Simulation summary

We ran DFT (r2SCAN) on MnAu3Ga (Cmcm) and found that its absolute local spin moment on Mn including SOC is 4.17 μB. When tetragonal LaMgAu2Ga (#119) is calculated with DFT (r2SCAN), the DOS(E_F) is 0.60 per eV per atom. We ran r2SCAN with HSE06 band edges on cobalt on the copper site in monoclinic LaCuS2 (#14) and found that its (+1/0) level relative to the valence band maximum is 0.80 eV, its (+1/0) level's depth below the conduction band minimum is 1.40 eV, its (0/-1) level relative to the valence band maximum is 2.04 eV and its (0/-1) level's depth below the conduction band minimum is 0.15 eV. When orthorhombic Ba2SrCaS4 (#65) is calculated with hybrid DFT (HSE06), the calculated energy band gap is 3.22 eV. We ran r2SCAN with HSE06 band edges on the Sc/4H-SiC(000-1) interface (remark: this method failed its lab check) and found that its Schottky barrier height for electrons is 1.12 eV and its Schottky barrier height for holes is 2.01 eV. We ran r2SCAN shifted to the HSE06 gap on orthorhombic CaYCuSe3 (#63) and found that its calculated onset energy in excess of the band gap E_g is 0.68 eV, its direct-transition absorption onset at α = 10 × 10⁴ cm⁻¹ is 3.52 eV, its direct absorption coefficient at 589 nm is 0.00 per μm and its ideal solar cell efficiency for a 0.5 μm thick absorber with direct absorption only is 10.5 %. We ran DFT (r2SCAN) on hexagonal Mo9Se11 (#176) (T = 600 K) (remark: metallic, and in good metals electrons carry most of the heat; the lattice part leaves out scattering by electrons, so may be too high) and found that its lattice thermal conductivity along the a axis is 0.78 W/m-K, its lattice thermal conductivity κ_l in the b direction is 0.78 W/m-K and its κ_ph ∥ c is 1.7 W/m-K. We ran r2SCAN+rVV10 on tetragonal C6H2Ag2N2O4 (#78) and found that its enthalpy of formation is -0.35 eV per atom. We ran r2SCAN+D3(BJ) on monoclinic AsSe2 (#5) and found that its hole effective mass (harmonic mean over directions) is 0.467 m0. We ran DFT (r2SCAN) on hexagonal Pa2UTa3C6 (#193) and found that its G-modulus is 147 GPa and its Young's modulus E is 369 GPa. When YSc4In15 (P4/mmm) is calculated with DFT (r2SCAN), the G-modulus is 25.2 GPa, the Young's modulus E is 66.8 GPa, the ν is 0.32, the volumetric mass density is 7.17 g/cm³, the K is 63.5 GPa and the A_U is 0.05. We ran DFT (r2SCAN) on hexagonal BaPtPbH2 (#194) and found that its closest Pt–H contact distance is 1.67 Å, its closest Pt–Pb contact distance is 2.81 Å and its closest Ba–H contact distance is 2.89 Å. We ran DFT (r2SCAN) on tetragonal FePd2 (#139) and found that its ⟨V_Bader⟩(Fe) is 10.7 Å^3 and its ⟨V_Bader⟩(Pd) is 15.9 Å^3. We ran DFT (r2SCAN) on MoCr2Ge (P42/mmc) and found that its L* is 79, its CIE a* is 0.00, its b* is 2 and its chroma C* is 2. We ran r2SCAN+rVV10 on triclinic C12H14Cl2N2OSZn (#2) and found that its hull distance is 222 meV/atom, its cohesive energy E_c is 4.63 eV per atom and its volumetric mass density is 1.75 g/cm³. We ran DFT (r2SCAN) on tetragonal ScZrPdZn (#99) and found that its closest Sc–Pd contact distance is 2.85 Å, its closest Sc–Zn contact distance is 2.87 Å and its closest Zr–Zn contact distance is 2.88 Å. When tetragonal Zr3Pd2Zn (#99) is calculated with DFT (r2SCAN), the L* is 79, the CIE a* is 1, the b* is 1 and the chroma C* is 1. We ran DFT (r2SCAN) on hexagonal HfNb6Sn6 (#191) and found that its ε″ (interband, 0.5 eV) is 47, its ε″ (interband, 0.75 eV) is 50, its ε″ (interband, 1 eV) is 38, its ε″ (interband, 1.25 eV) is 31, its ε″ (interband, 1.5 eV) is 30 and its ε″ (interband, 2 eV) is 21. When a monoclinic LiSi2N3(10-1) slab (#9) is calculated with DFT (r2SCAN), the γ_surf is 2.32 J/m². When hexagonal Tm6FeSb2 (#189) is calculated with r2SCAN+rVV10, the stiffness coefficient c11 is 121 GPa, the stiffness coefficient c12 is 48.2 GPa, the stiffness coefficient c13 is 46.3 GPa, the stiffness coefficient c33 is 97.8 GPa and the stiffness coefficient c44 is 56.1 GPa. We ran HSE06 with spin–orbit coupling on the InP/In0.125Ga0.875As heterojunction (substrate: InP(001)) and found that its conduction band offset of In0.125Ga0.875As with respect to InP is -0.192 eV, its valence band offset of InP with respect to In0.125Ga0.875As is -0.576 eV, its calculated energy gap of InP is 1.384 eV and its calculated energy gap of In0.125Ga0.875As is 0.616 eV. We ran DFT (r2SCAN) on triclinic SrAuF6 (#2) and found that its G-modulus is 24.3 GPa, its Young's modulus E is 62.2 GPa, its ν is 0.28, its volumetric mass density is 6.24 g/cm³, its K is 43.5 GPa and its A_U is 1.9. We ran DFT (r2SCAN) on YZn2In2 (I4/mmm) and found that its DOS(E_F) is 0.20 per eV per atom. When orthorhombic EuBeH4 (#62) is calculated with DFT (r2SCAN), the mean atoms-in-molecules (AIM) charge on Eu is 1.52 e, the mean atoms-in-molecules (AIM) charge on Be is 1.62 e and the mean atoms-in-molecules (AIM) charge on H is -0.78 e. We ran PET-OMAD-S (machine-learned potential) on tetragonal YInAl2N4 (#82) and found that its bulk modulus B is 153 GPa. When orthorhombic CsMnPaSe3 (#63) is calculated with hybrid DFT (HSE06), the calculated spin-resolved band gap (one channel) is 2.89 eV. When orthorhombic LaSeF (lanthanum fluoride selenide) (#62) (T = 300 K) is calculated with r2SCAN+rVV10, the single-grain lattice thermal conductivity κ_l (a axis, 100 nm grain) is 1.6 W/m-K, the lattice thermal conductivity along the b axis within a single 100 nm grain is 4.0 W/m-K and the lattice thermal conductivity κ_L of an individual 100 nm crystallite along the c axis is 1.7 W/m-K. We ran r2SCAN+rVV10 on monoclinic BaMnSe2 (#14) (T = 300 K) and found that its upper cut-off frequency enclosing 50% of the integrated spectral thermal conductivity κ(ω) is 34 cm⁻¹ and its upper cut-off frequency enclosing 90% of the integrated spectral thermal conductivity κ(ω) is 96 cm⁻¹. We ran DFT-PBEsol on orthorhombic Mo2Pt3Ag3 (#38) and found that its lowest zone-center optical phonon frequency (negative if imaginary) is 66.71 cm⁻¹. When tetragonal Cu2GaAlS4 (#82) is calculated with DFT (r2SCAN), the volume is 18.5 Å3/atom. When monoclinic Co3O2F4 (#14) is calculated with r2SCAN+U, the Néel temperature T_N is 371 K, the T_ord (mean field) is 698 K, the asymptotic Curie temperature is -731 K, the total magnon bandwidth W_mag is 102 meV, the maximum magnon propagation speed is 27 km/s and the smallest spin wave velocity is 14 km/s. We ran DFT (r2SCAN) on monoclinic Ca2GaSn2 (#12) and found that its stiffness coefficient c44 is 22.9 GPa, its stiffness coefficient c55 is 24.8 GPa, its stiffness coefficient c66 is 12.0 GPa, its stiffness coefficient c15 is -1.0 GPa, its stiffness coefficient c25 is 3.3 GPa and its stiffness coefficient c35 is 1.1 GPa.